Simulation summary

SevenNet-l3i5 (machine-learned potential) gives Mg14SiSb (space group Amm2) a cell volume V (32 atoms) of 719.4 Å³ and a volume per atom of 22.48 Å³.
r2SCAN meta-GGA predicts that FeMnY2Si2 (space group P-4m2, #115) has a cell volume V of 112.2 Å³ and a number of atoms in the cell of 6.
r2SCAN meta-GGA predicts that Co2AgCu (space group P4mm) has a cell volume V of 50.80 Å³, a number of atoms in the cell of 4 and a volume per atom of 12.70 Å³.
r2SCAN meta-GGA gives Pb4SnSi (space group Cm, #8) a cell volume V (12 atoms) of 438.6 Å³.
DFT (PBEsol) gives FeAlSr6O2 (space group Fm-3m, #225) (remark: doubtful) a cell volume V (Z = 4) of 1048 Å³.
SevenNet-l3i5 (machine-learned potential) predicts that Ni2IrV2Si4 (space group P3m1, #156) has a cell volume V (Z = 1) of 128.2 Å³.
MACE-MPA-0 (machine-learned potential) gives AlIn3N4 (space group C2/m, #12) a cell volume V of 189.5 Å³ and a number of formula units Z of 2.
r2SCAN meta-GGA gives NiTiP8 (space group P-31c, #163) a cell volume V (20 atoms) of 304.0 Å³.
PET-OMAD-S (machine-learned potential) predicts that V2Ta5 (space group I4/mmm, #139) has a cell volume V (Z = 2) of 229.3 Å³ and a volume per atom of 16.38 Å³.
r2SCAN meta-GGA gives CoBeB (space group Pnma) a cell volume V (12 atoms) of 89.04 Å³.
MACE-MPA-0 (machine-learned potential) gives LaIn2Ge2 (space group P-3m1) a cell volume V of 130.5 Å³ and a number of atoms in the cell of 5.
r2SCAN meta-GGA predicts that Sr8Ru3N8 (space group C2/m) has a cell volume V of 736.1 Å³ and a number of formula units Z of 2.
DFT (PBEsol) predicts that TiHfCN (space group R3m, #160) has a cell volume V (hexagonal axes, Z = 3) of 129.0 Å³.
r2SCAN meta-GGA gives LiNa2Sb (space group P63/mmc, #194) a cell volume V (8 atoms) of 205.7 Å³ and a volume per atom of 25.72 Å³.
HSE06 hybrid DFT gives SnNa2MgS4 (space group I-4, #82) a cell volume V (Z = 2) of 416.4 Å³.
r2SCAN meta-GGA gives BaCaZr2O6 (space group I-42m) a cell volume V (20 atoms) of 279.1 Å³.
DFT (PBEsol) gives VTi3 (space group Cmcm, #63) a cell volume V of 251.3 Å³, a number of formula units Z of 4 and a volume per atom of 15.71 Å³.
r2SCAN meta-GGA gives ThBaO3 (space group R3c, #161) a cell volume V (hexagonal axes) of 552.3 Å³ and a number of formula units Z of 6.
r2SCAN meta-GGA gives CdBe2Mg3Te6 (space group Cm, #8) a cell volume V of 719.1 Å³ and a number of atoms in the cell of 24.
r2SCAN meta-GGA predicts that AlMnSi62 (space group R3m, #160) has a cell volume V (hexagonal axes) of 3896 Å³, a number of atoms in the cell of 192 and a volume per atom of 20.29 Å³.
r2SCAN meta-GGA gives Ba3As2O8 (space group R-3m, #166) a cell volume V (hexagonal axes, 39 atoms) of 616.6 Å³ and a volume per atom of 15.81 Å³.
DFT (PBEsol) predicts that AuLa2 (space group Pnma, #62) has a cell volume V (Z = 4) of 346.9 Å³.
PET-OMAD-S (machine-learned potential) gives Ga2Nb (space group P6/mmm, #191) a cell volume V (Z = 1) of 47.05 Å³ and a volume per atom of 15.68 Å³.
r2SCAN+rVV10 predicts that Ba5Sc2NbO9Br2 (space group P4mm) has a cell volume V of 338.8 Å³, a number of formula units Z of 1 and a volume per atom of 17.83 Å³.
r2SCAN meta-GGA gives Rh4FeGe2 (space group R-3m, #166) a cell volume V (hexagonal axes) of 302.8 Å³ and a number of atoms in the cell of 21.
r2SCAN meta-GGA predicts that PtIn8P7F48 (space group P1, #1) has a cell volume V of 961.9 Å³, a number of formula units Z of 1 and a volume per atom of 15.03 Å³.
PET-OMat-S (machine-learned potential) predicts that InNi2Sb (space group Pmn21, #31) has a cell volume V (Z = 2) of 135.7 Å³.
r2SCAN meta-GGA predicts that Ga2AlIn2Sc2N7 (space group Cm, #8) has a cell volume V (28 atoms) of 305.5 Å³.
r2SCAN meta-GGA predicts that FePtSi (space group Pnma) has a cell volume V of 164.8 Å³ and a number of formula units Z of 4.
PET-MAD-S 1.6 (machine-learned potential) predicts that Y3CdN (space group Pm-3m, #221) has a cell volume V (5 atoms) of 111.1 Å³.
DFT (PBEsol) gives Pb3Ba (space group R-3m, #166) a cell volume V (hexagonal axes, 36 atoms) of 1169 Å³.
DFT (PBEsol) gives dhcp La a cell volume V of 137.5 Å³ and a number of atoms in the cell of 4.